DFT results

compound & space group & system & method & upper-to-lower edge frequency ratio of the lowest phonon band gap (machine-learning potential, 1 if no gap) & zero-point energy from a machine-learned potential [meV per atom] & harmonic lattice entropy at 298 K from ML force field phonons [J/(mol K)] & MLIP harmonic C$_V$(298 K) [J/(mol K)] & average vibrational frequency of Y from a machine-learning potential [cm⁻¹] & single-axis rms vibrational amplitude of yttrium at 298 K with a machine learning interatomic potential [Å] \\
\hline
B$_6$Mo$_2$Y & Immm, #71 & element: Y & PET-MAD, harmonic (on a structure that the potential relaxed and DFT didn't) & 1.03 & 82.2 & 136.8 & 153.0 & 142 & 0.082 \\